First-principles data

Li2TeO3 (lithium tellurite) (#15), p-type conduction by r2SCAN + SOC -> Seebeck coefficient at 600 K and a carrier concentration of 1e+18 cm⁻³ 763 uV/K, Seebeck coefficient at 600 K and a carrier concentration of 1e+19 cm⁻³ 565 uV/K, Seebeck coefficient at 600 K and a carrier concentration of 1e+20 cm⁻³ 367 uV/K, Seebeck coefficient at 600 K and a carrier concentration of 1e+21 cm⁻³ 172 uV/K
Ba3Si2P4 (#15), n-type conduction by r2SCAN + SOC (remark: The undoped crystal's own electrons and holes change the coefficient by 10 μV/K or more up to 10¹⁸ per cm³ at 900 K, and the second set's often at heavier doping and lower temperature too. Those values hang on the gap, and on giving electrons and holes the same relaxation time. r2SCAN usually makes a gap too narrow. HSE06 gives these bands a gap of 1.24 eV) -> Seebeck coefficient at 600 K and a carrier concentration of 1e+18 cm⁻³ -532 uV/K, Seebeck coefficient at 600 K and a carrier concentration of 1e+19 cm⁻³ -337 uV/K, Seebeck coefficient at 600 K and a carrier concentration of 1e+20 cm⁻³ -168 uV/K, Seebeck coefficient at 600 K and a carrier concentration of 1e+21 cm⁻³ -63 uV/K
Rh2ZnSe4 (#227), n-type conduction by r2SCAN + SOC (remark: The undoped crystal's own electrons and holes change the coefficient by 10 μV/K or more up to 10¹⁸ per cm³ at 600 K and up to 10¹⁹ at 900 K, and the second set's often at heavier doping and lower temperature too. Those values hang on the gap, and on giving electrons and holes the same relaxation time. r2SCAN usually makes a gap too narrow. HSE06 gives these bands a gap of 1.17 eV) -> Seebeck coefficient at 600 K and a carrier concentration of 1e+18 cm⁻³ -479 uV/K, Seebeck coefficient at 600 K and a carrier concentration of 1e+19 cm⁻³ -400 uV/K, Seebeck coefficient at 600 K and a carrier concentration of 1e+20 cm⁻³ -218 uV/K, Seebeck coefficient at 600 K and a carrier concentration of 1e+21 cm⁻³ -100 uV/K
ZnCdMg2O4 (#121), n-type conduction by HSE06 + SOC -> Seebeck coefficient at 600 K and a carrier concentration of 1e+18 cm⁻³ -430 uV/K, Seebeck coefficient at 600 K and a carrier concentration of 1e+19 cm⁻³ -238 uV/K, Seebeck coefficient at 600 K and a carrier concentration of 1e+20 cm⁻³ -84 uV/K
Ga2ZnGeN4 (#121), n-type conduction by r2SCAN + SOC -> Seebeck coefficient at 600 K and a carrier concentration of 1e+18 cm⁻³ -368 uV/K, Seebeck coefficient at 600 K and a carrier concentration of 1e+19 cm⁻³ -182 uV/K, Seebeck coefficient at 600 K and a carrier concentration of 1e+20 cm⁻³ -57 uV/K
LaTeCl (#129), n-type conduction by HSE06 + SOC -> Seebeck coefficient at 600 K and a carrier concentration of 1e+18 cm⁻³ -466 uV/K, Seebeck coefficient at 600 K and a carrier concentration of 1e+19 cm⁻³ -272 uV/K, Seebeck coefficient at 600 K and a carrier concentration of 1e+20 cm⁻³ -104 uV/K
PtSeO3 (#11), n-type conduction by HSE06 + SOC -> Seebeck coefficient at 600 K and a carrier concentration of 1e+18 cm⁻³ -712 uV/K, Seebeck coefficient at 600 K and a carrier concentration of 1e+19 cm⁻³ -514 uV/K, Seebeck coefficient at 600 K and a carrier concentration of 1e+20 cm⁻³ -318 uV/K, Seebeck coefficient at 600 K and a carrier concentration of 1e+21 cm⁻³ -141 uV/K
CuAu-I ordered InGaAs2 (P-4m2), holes by r2SCAN + SOC (remark: The undoped crystal's own electrons and holes change the coefficient by 10 μV/K or more up to 10¹⁸ per cm³ at 600 K and up to 10¹⁹ at 900 K, and the second set's often at heavier doping and lower temperature too. Those values, of which some even have their sign reversed, hang on the gap, and on giving electrons and holes the same relaxation time. r2SCAN usually makes a gap too narrow. HSE06 gives these bands a gap of 0.59 eV) -> Seebeck coefficient at 600 K and a carrier concentration of 1e+18 cm⁻³ 215 uV/K, Seebeck coefficient at 600 K and a carrier concentration of 1e+19 cm⁻³ 342 uV/K, Seebeck coefficient at 600 K and a carrier concentration of 1e+20 cm⁻³ 181 uV/K, Seebeck coefficient at 600 K and a carrier concentration of 1e+21 cm⁻³ 74 uV/K
V2Bi4O11 (#2), n-type conduction by HSE06 + SOC -> Seebeck coefficient at 600 K and a carrier concentration of 1e+18 cm⁻³ -671 uV/K, Seebeck coefficient at 600 K and a carrier concentration of 1e+19 cm⁻³ -474 uV/K, Seebeck coefficient at 600 K and a carrier concentration of 1e+20 cm⁻³ -282 uV/K, Seebeck coefficient at 600 K and a carrier concentration of 1e+21 cm⁻³ -111 uV/K
As2P (#12), p-type conduction by r2SCAN + SOC (remark: The undoped crystal's own electrons and holes change the coefficient by 10 μV/K or more up to 10¹⁸ per cm³ at 900 K, and the second set's often at heavier doping and lower temperature too. Those values hang on the gap, and on giving electrons and holes the same relaxation time. r2SCAN usually makes a gap too narrow. HSE06 gives these bands a gap of 1.47 eV) -> Seebeck coefficient at 600 K and a carrier concentration of 1e+18 cm⁻³ 631 uV/K, Seebeck coefficient at 600 K and a carrier concentration of 1e+19 cm⁻³ 434 uV/K, Seebeck coefficient at 600 K and a carrier concentration of 1e+20 cm⁻³ 242 uV/K, Seebeck coefficient at 600 K and a carrier concentration of 1e+21 cm⁻³ 85 uV/K
CsBrF6 (R-3), electrons by r2SCAN + SOC (remark: The electrons are so heavy that they may hop rather than move in bands, which the calculation assumes) -> Seebeck coefficient at 600 K and a carrier concentration of 1e+18 cm⁻³ -808 uV/K, Seebeck coefficient at 600 K and a carrier concentration of 1e+19 cm⁻³ -610 uV/K, Seebeck coefficient at 600 K and a carrier concentration of 1e+20 cm⁻³ -411 uV/K, Seebeck coefficient at 600 K and a carrier concentration of 1e+21 cm⁻³ -208 uV/K
γ-Ca2SiO4 (Pnma), electrons by HSE06 + SOC -> Seebeck coefficient at 600 K and a carrier concentration of 1e+18 cm⁻³ -507 uV/K, Seebeck coefficient at 600 K and a carrier concentration of 1e+19 cm⁻³ -311 uV/K, Seebeck coefficient at 600 K and a carrier concentration of 1e+20 cm⁻³ -135 uV/K
LiLa2TaO6 (P21/c), electrons by r2SCAN + SOC -> Seebeck coefficient at 600 K and a carrier concentration of 1e+18 cm⁻³ -750 uV/K, Seebeck coefficient at 600 K and a carrier concentration of 1e+19 cm⁻³ -552 uV/K, Seebeck coefficient at 600 K and a carrier concentration of 1e+20 cm⁻³ -354 uV/K, Seebeck coefficient at 600 K and a carrier concentration of 1e+21 cm⁻³ -164 uV/K
ZrGeO4 (I41/amd), electrons by HSE06 + SOC -> Seebeck coefficient at 600 K and a carrier concentration of 1e+18 cm⁻³ -560 uV/K, Seebeck coefficient at 600 K and a carrier concentration of 1e+19 cm⁻³ -365 uV/K, Seebeck coefficient at 600 K and a carrier concentration of 1e+20 cm⁻³ -191 uV/K, Seebeck coefficient at 600 K and a carrier concentration of 1e+21 cm⁻³ -116 uV/K
Cu2CaF8 (#97), p-type conduction by HSE06 + SOC (remark: The holes are so heavy that they may hop rather than move in bands, which the calculation assumes) -> Seebeck coefficient at 600 K and a carrier concentration of 1e+18 cm⁻³ 842 uV/K, Seebeck coefficient at 600 K and a carrier concentration of 1e+19 cm⁻³ 644 uV/K
Cu2HgGeTe3S (Cm), electrons by r2SCAN + SOC (remark: The undoped crystal's own electrons and holes change the coefficient by 10 μV/K or more up to 10¹⁹ per cm³ at 300 K, up to 10¹⁹ at 600 K and up to 10²⁰ at 900 K, and the second set's often at heavier doping and lower temperature too. Those values, of which some even have their sign reversed, hang on the overlap, and on giving electrons and holes the same relaxation time. r2SCAN can close a real gap. HSE06 gives these bands a gap of 0.27 eV) -> Seebeck coefficient at 600 K and a carrier concentration of 1e+18 cm⁻³ -9 uV/K, Seebeck coefficient at 600 K and a carrier concentration of 1e+19 cm⁻³ -22 uV/K, Seebeck coefficient at 600 K and a carrier concentration of 1e+20 cm⁻³ -80 uV/K
Y4Al4O11 (Pm), holes by HSE06 + SOC -> Seebeck coefficient at 600 K and a carrier concentration of 1e+18 cm⁻³ 611 uV/K, Seebeck coefficient at 600 K and a carrier concentration of 1e+19 cm⁻³ 414 uV/K, Seebeck coefficient at 600 K and a carrier concentration of 1e+20 cm⁻³ 223 uV/K, Seebeck coefficient at 600 K and a carrier concentration of 1e+21 cm⁻³ 66 uV/K
Rb2TeSe2 (#36), p-type conduction by HSE06 + SOC -> Seebeck coefficient at 600 K and a carrier concentration of 1e+18 cm⁻³ 673 uV/K, Seebeck coefficient at 600 K and a carrier concentration of 1e+19 cm⁻³ 475 uV/K, Seebeck coefficient at 600 K and a carrier concentration of 1e+20 cm⁻³ 281 uV/K, Seebeck coefficient at 600 K and a carrier concentration of 1e+21 cm⁻³ 107 uV/K
Al4CdAs4Se (#160), n-type conduction by HSE06 + SOC -> Seebeck coefficient at 600 K and a carrier concentration of 1e+18 cm⁻³ -565 uV/K, Seebeck coefficient at 600 K and a carrier concentration of 1e+19 cm⁻³ -368 uV/K, Seebeck coefficient at 600 K and a carrier concentration of 1e+20 cm⁻³ -183 uV/K, Seebeck coefficient at 600 K and a carrier concentration of 1e+21 cm⁻³ -51 uV/K
HgCdSe2 (P3m1), holes by r2SCAN + SOC (remark: The undoped crystal's own electrons and holes change the coefficient by 10 μV/K or more up to 10¹⁹ per cm³ at 300 K, up to 10¹⁹ at 600 K and up to 10²⁰ at 900 K, and the second set's often at heavier doping and lower temperature too. Those values, of which some even have their sign reversed, hang on the gap, and on giving electrons and holes the same relaxation time. r2SCAN usually makes a gap too narrow. HSE06 gives these bands a gap of 0.47 eV) -> Seebeck coefficient at 600 K and a carrier concentration of 1e+18 cm⁻³ -89 uV/K, Seebeck coefficient at 600 K and a carrier concentration of 1e+19 cm⁻³ 83 uV/K, Seebeck coefficient at 600 K and a carrier concentration of 1e+20 cm⁻³ 210 uV/K, Seebeck coefficient at 600 K and a carrier concentration of 1e+21 cm⁻³ 89 uV/K
MgZn2TeO6 (C2/c), holes by r2SCAN + SOC -> Seebeck coefficient at 600 K and a carrier concentration of 1e+18 cm⁻³ 831 uV/K, Seebeck coefficient at 600 K and a carrier concentration of 1e+19 cm⁻³ 632 uV/K, Seebeck coefficient at 600 K and a carrier concentration of 1e+20 cm⁻³ 434 uV/K, Seebeck coefficient at 600 K and a carrier concentration of 1e+21 cm⁻³ 236 uV/K
ilmenite cadmium metastannate (#148), p-type conduction by r2SCAN + SOC -> Seebeck coefficient at 600 K and a carrier concentration of 1e+18 cm⁻³ 880 uV/K, Seebeck coefficient at 600 K and a carrier concentration of 1e+19 cm⁻³ 682 uV/K, Seebeck coefficient at 600 K and a carrier concentration of 1e+20 cm⁻³ 483 uV/K, Seebeck coefficient at 600 K and a carrier concentration of 1e+21 cm⁻³ 286 uV/K
InPd5P (#123), p-type conduction by r2SCAN + SOC (remark: The undoped crystal's own electrons and holes change the coefficient by 10 μV/K or more up to 10²¹ per cm³ at 300 K, up to 10²¹ at 600 K and up to 10²¹ at 900 K, and the second set's often at heavier doping and lower temperature too. Those values, of which some even have their sign reversed, hang on the overlap, and on giving electrons and holes the same relaxation time. r2SCAN can close a real gap) -> Seebeck coefficient at 600 K and a carrier concentration of 1e+18 cm⁻³ -3 uV/K, Seebeck coefficient at 600 K and a carrier concentration of 1e+19 cm⁻³ -3 uV/K, Seebeck coefficient at 600 K and a carrier concentration of 1e+20 cm⁻³ -3 uV/K, Seebeck coefficient at 600 K and a carrier concentration of 1e+21 cm⁻³ 0 uV/K
BiAgCaSr (#216), n-type conduction by r2SCAN + SOC (remark: The undoped crystal's own electrons and holes change the coefficient by 10 μV/K or more up to 10¹⁹ per cm³ at 300 K, up to 10²⁰ at 600 K and up to 10²⁰ at 900 K, and the second set's often at heavier doping and lower temperature too. Those values hang on the gap, and on giving electrons and holes the same relaxation time. r2SCAN usually makes a gap too narrow. HSE06 gives these bands a gap of 0.05 eV) -> Seebeck coefficient at 600 K and a carrier concentration of 1e+18 cm⁻³ -51 uV/K, Seebeck coefficient at 600 K and a carrier concentration of 1e+19 cm⁻³ -70 uV/K, Seebeck coefficient at 600 K and a carrier concentration of 1e+20 cm⁻³ -176 uV/K, Seebeck coefficient at 600 K and a carrier concentration of 1e+21 cm⁻³ -106 uV/K
CsLaNb2O7 (P4/mmm), electrons by r2SCAN + SOC -> Seebeck coefficient at 600 K and a carrier concentration of 1e+18 cm⁻³ -592 uV/K, Seebeck coefficient at 600 K and a carrier concentration of 1e+19 cm⁻³ -394 uV/K, Seebeck coefficient at 600 K and a carrier concentration of 1e+20 cm⁻³ -200 uV/K, Seebeck coefficient at 600 K and a carrier concentration of 1e+21 cm⁻³ -42 uV/K
Ba3Nb2O18P4 (#2), n-type conduction by r2SCAN + SOC (remark: The electrons are so heavy that they may hop rather than move in bands, which the calculation assumes) -> Seebeck coefficient at 600 K and a carrier concentration of 1e+18 cm⁻³ -774 uV/K, Seebeck coefficient at 600 K and a carrier concentration of 1e+19 cm⁻³ -576 uV/K, Seebeck coefficient at 600 K and a carrier concentration of 1e+20 cm⁻³ -376 uV/K, Seebeck coefficient at 600 K and a carrier concentration of 1e+21 cm⁻³ -170 uV/K
MgAlO(PO4) (P21/c), holes by r2SCAN + SOC (remark: The holes are so heavy that they may hop rather than move in bands, which the calculation assumes) -> Seebeck coefficient at 600 K and a carrier concentration of 1e+18 cm⁻³ 808 uV/K, Seebeck coefficient at 600 K and a carrier concentration of 1e+19 cm⁻³ 610 uV/K, Seebeck coefficient at 600 K and a carrier concentration of 1e+20 cm⁻³ 412 uV/K, Seebeck coefficient at 600 K and a carrier concentration of 1e+21 cm⁻³ 218 uV/K
AlGaCu2Te4 (#82), p-type conduction by HSE06 + SOC -> Seebeck coefficient at 600 K and a carrier concentration of 1e+18 cm⁻³ 541 uV/K, Seebeck coefficient at 600 K and a carrier concentration of 1e+19 cm⁻³ 345 uV/K, Seebeck coefficient at 600 K and a carrier concentration of 1e+20 cm⁻³ 166 uV/K, Seebeck coefficient at 600 K and a carrier concentration of 1e+21 cm⁻³ 62 uV/K
HgTlCl3 (#62), n-type conduction by HSE06 + SOC -> Seebeck coefficient at 600 K and a carrier concentration of 1e+18 cm⁻³ -626 uV/K, Seebeck coefficient at 600 K and a carrier concentration of 1e+19 cm⁻³ -428 uV/K, Seebeck coefficient at 600 K and a carrier concentration of 1e+20 cm⁻³ -232 uV/K, Seebeck coefficient at 600 K and a carrier concentration of 1e+21 cm⁻³ -55 uV/K
Cs3As5O9 (#157), n-type conduction by HSE06 + SOC -> Seebeck coefficient at 600 K and a carrier concentration of 1e+18 cm⁻³ -531 uV/K, Seebeck coefficient at 600 K and a carrier concentration of 1e+19 cm⁻³ -335 uV/K, Seebeck coefficient at 600 K and a carrier concentration of 1e+20 cm⁻³ -154 uV/K, Seebeck coefficient at 600 K and a carrier concentration of 1e+21 cm⁻³ -44 uV/K
RhTaGe (#62), p-type conduction by HSE06 + SOC -> Seebeck coefficient at 600 K and a carrier concentration of 1e+18 cm⁻³ 12 uV/K, Seebeck coefficient at 600 K and a carrier concentration of 1e+19 cm⁻³ 13 uV/K, Seebeck coefficient at 600 K and a carrier concentration of 1e+20 cm⁻³ 16 uV/K, Seebeck coefficient at 600 K and a carrier concentration of 1e+21 cm⁻³ 27 uV/K
cubic hafnium pyrophosphate (#205), n-type conduction by HSE06 + SOC -> Seebeck coefficient at 600 K and a carrier concentration of 1e+18 cm⁻³ -673 uV/K, Seebeck coefficient at 600 K and a carrier concentration of 1e+19 cm⁻³ -475 uV/K, Seebeck coefficient at 600 K and a carrier concentration of 1e+20 cm⁻³ -280 uV/K, Seebeck coefficient at 600 K and a carrier concentration of 1e+21 cm⁻³ -104 uV/K